Computed values

| compound | space group | functional | electron effective mass [m_e] |
|---|---|---|---|
| HfPbGe₂O₈ | Pmmm, orthorhombic | vdW-DF3-opt1 | 0.19 |